Calculated properties

compound & symmetry & theory & width of hyperbolic range [eV] & mean interband ε2 from 800 to 2500 nm \\
\hline
CrCoRh$_2$ & I4/mmm & r2SCAN & 0.00 & 46 \\
NiAgSn$_6$ & R$\bar{3}$ & r2SCAN & 0.00 & 83 \\
MgPt$_7$In$_2$P$_2$ & I4/mmm & r2SCAN & 0.00 & 52 \\
Hf$_4$ZnC$_2$S & P$\bar{6}$m2 & r2SCAN & 0.00 & 24 \\
Ti6InSb2 & P-62m & r2SCAN & 0.00 & 39 \\
AlHf$_3$N$_2$ & P6$_3$/mmc & r2SCAN & 0.00 & 30 \\
BaAg$_4$Al$_6$ & P$\bar{6}$m2 & r2SCAN & 0.00 & 54 \\
ScRhIn & Cmcm & r2SCAN & 0.00 & 31 \\